First-principles data

When lanthanum copper tin antimonide (LaCu2SnSb) (P4/nmm) is calculated with r²SCAN, the PDOS(EF) of antimony 5p orbitals per eV per atom of Sb is 0.071. We ran r²SCAN on rubidium potassium ruthenium oxide (Rb2KRuO4) (C2) and found that its E_above_hull is 45 meV/atom, its atomisation energy per atom is 3.91 eV/atom and its crystal density is 3.91 g/cm³.